Calculated properties

AlB3As4 (Imm2) by GFN1-xTB (tight binding) -> unit cell volume (Z = 4) 486.0 Å³
Nb8Au (I4/mmm) by DFT (PBEsol) -> cell volume V (Z = 2) 314.4 Å³, volume per atom 17.47 Å³
Ta2Nb3 (R-3m) by PET-OMat-S (machine-learned potential) -> unit cell volume (hexagonal axes, 15 atoms) 274.4 Å³
Mg2Hg2SSe3 (P3m1) by r2SCAN meta-GGA -> conventional cell volume 216.0 Å³, number of formula units Z 1
GaCl3 (gallium(III) chloride) (P-1) by r2SCAN+D3(BJ) -> unit-cell volume 227.9 Å³, number of atoms in the cell 8
KTaS3 (R3m) by PET-OMAD-S (machine-learned potential) (remark: doubtful) -> unit cell volume (hexagonal axes) 332.8 Å³, number of formula units Z 3, volume per atom 22.19 Å³
Sb6AlP4As3 (R3m) by WC -> unit-cell volume (hexagonal axes) 1251 Å³, number of atoms in the cell 42
CoAuIn (P3m1) by MACE-MPA-0 (machine-learned potential) -> unit-cell volume (6 atoms) 99.51 Å³
ZrTiSn (I4/mmm) by r2SCAN meta-GGA -> conventional cell volume (Z = 4) 253.6 Å³, volume per atom 21.14 Å³
M'-yttrium tantalate (P2/c) by HSE06+D3 -> unit cell volume 143.2 Å³, number of formula units Z 2
HfTiAuCu (P4mm) by r2SCAN meta-GGA -> volume of the unit cell 66.88 Å³, number of atoms in the cell 4
ZnO (zinc(II) oxide) (R3m) by HSEsol -> unit cell volume (hexagonal axes, 24 atoms) 277.5 Å³